Q: What does DFT (r2SCAN) give for Ag3SrBa2 (P4/mmm, tetragonal)?
A: The dNN(Sr–Ag) is 3.36 Å and the dNN(Ba–Ag) is 3.51 Å.

Q: What does DFT (r2SCAN) give for ZnCo4Sc (F-43m, cubic)?
A: The minimum Co–Co interatomic distance is 2.39 Å, the dNN(Co–Zn) is 2.80 Å and the dNN(Sc–Co) is 2.80 Å.

Task: estimate the DFT (r2SCAN) result for AuCu6Pd5 (Cmmm, orthorhombic).
Answer: dNN(Pd–Cu) 2.57 Å and dNN(Cu–Au) 2.61 Å

Q: What does DFT (r2SCAN) give for PrCoGe2 (Cmcm)?
A: The dNN(Co–Ge) is 2.29 Å and the dNN(Pr–Ge) is 3.16 Å.

Task: estimate the r2SCAN+rVV10 result for LaYTe2 (R3m).
Answer: dNN(Y–Te) 3.02 Å and dNN(La–Te) 3.20 Å

Task: estimate the DFT (r2SCAN) result for AlRhCoHf (F-43m, cubic).
Answer: dNN(Co–Al) 2.67 Å, dNN(Hf–Co) 2.67 Å and dNN(Hf–Rh) 2.67 Å

Q: What does DFT (r2SCAN) give for Ba2Pt4SnAs3 (P-4m2)?
A: The dNN(Pt–As) is 2.59 Å, the dNN(Pt–Sn) is 2.66 Å and the dNN(Ba–Pt) is 3.40 Å.

Task: estimate the DFT (r2SCAN) result for Fe11CrLa (Imm2, orthorhombic).
Answer: dNN(Cr–Fe) 2.38 Å, minimum Fe–Fe interatomic distance 2.38 Å and dNN(La–Fe) 3.07 Å

Q: What does r2SCAN+rVV10 give for Nb5S8 (C2/m, monoclinic)?
A: The dNN(Nb–S) is 2.45 Å.

Task: estimate the r2SCAN+U result for WHfMn2O8 (Cmmm, orthorhombic).
Answer: dNN(W–O) 1.90 Å, dNN(Mn–O) 1.92 Å and dNN(Hf–O) 2.05 Å

Task: estimate the DFT (r2SCAN) result for Ga9Co3Sm2 (Cmcm, orthorhombic).
Answer: dNN(Co–Ga) 2.51 Å and dNN(Sm–Ga) 2.98 Å

Task: estimate the r2SCAN+rVV10 result for Na2CrPa2Se6 (P-1).
Answer: dNN(Cr–Se) 2.63 Å, dNN(Pa–Se) 2.83 Å and dNN(Na–Se) 2.96 Å